Calculated properties

Crystal & Space group & Theory & Result \\
\hline
1T-Li$_2$NiO$_2$ & - & rigid-ion Morse (force field) & volume of the conventional unit cell 42.91 Å³; number of formula units Z 1 \\
ThMnSiN & No. 129 & DFT-r2SCAN & cell volume 143.7 Å³; number of formula units Z 2 \\
NiCo$_3$Sb$_3$S$_5$ & No. 146 & DFT-r2SCAN & unit-cell volume (hexagonal axes) 590.0 Å³; number of atoms in the cell 36 \\
LaTi$_2$BiO$_6$ & No. 25 & MACE-MPA-0 (machine-learned potential) & cell volume (10 atoms) 145.3 Å³; volume per atom 14.53 Å³ \\
Y6Cu2ZnAg3 & I4mm & DFT-r2SCAN & unit-cell volume (24 atoms) 542.6 Å³ \\
In2GaAl2Sb5 & I-4m2 & SevenNet-l3i5 (machine-learned potential) & unit cell volume 651.9 Å³; number of formula units Z 2; volume per atom 32.60 Å³ \\
ordered In$_{0.5}$Sc$_{0.5}$N & No. 187 & DFT-r2SCAN & conventional cell volume 56.60 Å³; number of atoms in the cell 4; volume per atom 14.15 Å³ \\
AlB2-type MgB$_2$ & - & WC & cell volume V 28.47 Å³; number of atoms in the cell 3 \\
Ti5MoAl2 & I4/mmm & DFT-r2SCAN & unit cell volume (16 atoms) 261.3 Å³; volume per atom 16.33 Å³ \\
ordered Hf$_{0.5}$Zr$_{0.5}$N & No. 187 & DFT-PBEsol & conventional cell volume (4 atoms) 46.36 Å³ \\
Ti(SeO3)2 & P21/c & DFT-r2SCAN & volume of the conventional unit cell (18 atoms) 254.2 Å³ \\
Pb6S5Se & P-6m2 & DFT-r2SCAN & unit cell volume (12 atoms) 394.9 Å³ \\
TaNbC2 & Ama2 & DFT-PBEsol & conventional cell volume 362.3 Å³; number of formula units Z 8; volume per atom 11.32 Å³ \\
LiNd$_3$CuHf(SO$_4$)$_4$(TeO$_3$)$_4$ & No. 1 & r²SCAN+U & conventional cell volume 575.0 Å³; number of atoms in the cell 42; volume per atom 13.69 Å³ \\
In$_3$NP$_2$ & No. 6 & PET-OMat-S (machine-learned potential) & unit cell volume (12 atoms) 270.0 Å³ \\
Ti3Ru & Immm & DFT-r2SCAN & unit cell volume (Z = 2) 125.4 Å³ \\